When CsBi [No. 14] (applied [001]–[010] shear of +6.75%) is calculated with r2SCAN, the hole mass (harmonic mean over directions) is 0.588 m_e.
We ran PBEsol on Ca₆AsP₂I₃ [No. 12] and found that its hole mass (harmonic mean over directions) is 0.612 m_e, its shear modulus (Hill average) is 22.36 GPa, its Young's modulus (Hill average) is 55.50 GPa, its highest zone-centre vibration of the computed cell is 272.0 cm⁻¹, its energy of mixing from Ca2PI and Ca2AsI in the R-3m structure is 0.491 meV/atom and its Poisson's ratio (Hill average) is 0.241.
When calcium molybdate [No. 141] is calculated with PBE (remark: doubtful), the hole mass (harmonic mean over directions) is 7.903 m_e.
When HfSiC2 [R3m] (+2% uniaxial strain along [0001]) is calculated with r2SCAN (remark: doubtful), the hole mass (harmonic mean over directions) is 1.131 m_e.
When α-lithium oxide (biaxial ε∥ = +1%, (001) plane) is calculated with PBEsol, the hole mass (harmonic mean over directions) is 1.322 m_e, the energy relative to the unstrained cell is 1.118 meV/atom and the mean in-plane stress, positive in tension is 2.223 GPa.
When YScIn2N4 [R3m] is calculated with vdW-DF-cx, the hole mass (harmonic mean over directions) is 0.423 m_e.
We ran PBEsol on KAs4O6I [P6/mmm] and found that its hole mass (harmonic mean over directions) is 0.820 m_e.
We ran PBEsol on zinc-blende BP [F-43m] (+2.4% biaxial strain in the (001) plane) and found that its hole mass (harmonic mean over directions) is 0.262 m_e, its energy relative to the unstrained cell is 14.75 meV/atom and its mean in-plane stress, positive in tension is 8.606 GPa.
When HgZn₂S₂Te [No. 156] is calculated with r2SCAN, the hole mass (harmonic mean over directions) is 0.195 m_e.
When Pb₂SnTiS₆ [No. 38] is calculated with LDA (remark: doubtful), the hole mass (harmonic mean over directions) is 1.477 m_e.
We ran revPBE on an ultrathin sheet of WSSe (+3% in-plane uniaxial strain perpendicular to the shortest lattice vector) (remark: doubtful) and found that its hole mass (harmonic mean over directions) is 0.416 m_e.
We ran PW91 on CsAgCl₂ [No. 164] (remark: doubtful) and found that its hole mass (harmonic mean over directions) is 1.683 m_e.
When MgHg₂ZnTe₄ [No. 25] is calculated with PBE, the hole mass (harmonic mean over directions) is 0.114 m_e.
When LaYCl₆ [No. 174] is calculated with PBE (remark: doubtful), the hole mass (harmonic mean over directions) is 1.802 m_e.
When 3C-SiC [F-43m] is calculated with PW91, the hole mass (harmonic mean over directions) is 0.504 m_e. When it is measured, the hole mass is 0.45 m_e (3C).
When B₆N₅P [No. 8] is calculated with r²SCAN+D3(BJ)-ATM, the hole mass (harmonic mean over directions) is 0.325 m_e.
We ran PBE on ordered Mg₀.₅Hg₀.₅Se [No. 156] and found that its hole mass (harmonic mean over directions) is 0.127 m_e.
We ran r2SCAN on NaSrSb [P-62m] and found that its hole mass (harmonic mean over directions) is 0.325 m_e.
We ran PBEsol on In2GaAlAs4 [P-42m] (remark: doubtful: the gap is so narrow that the bands may be inverted) and found that its hole mass (harmonic mean over directions) is 0.051 m_e.
When Ga₃P₂As [No. 9] (biaxial ε∥ = -1%, (001) plane) is calculated with GLLB-SC, the hole mass (harmonic mean over directions) is 0.212 m_e.
When perovskite potassium magnesium hydride (ε_[111] = -0.75%, uniaxial) is calculated with PBE, the hole mass (harmonic mean over directions) is 0.695 m_e.
We ran rev-vdW-DF2 on NaTaN₂ [No. 166] (biaxial ε∥ = -0.8%, (112̄0) plane) (remark: doubtful) and found that its hole mass (harmonic mean over directions) is 0.374 m_e.
When Hg₄TiGeSe₈ [No. 5] is calculated with LDA, the hole mass (harmonic mean over directions) is 0.837 m_e and the energy of mixing from Hg2GeSe4 and Hg2TiSe4 in the I-4 structure is 0.024 meV/atom.
We ran PBE on hexagonal lithium antimonide [No. 194] and found that its hole mass (harmonic mean over directions) is 0.432 m_e.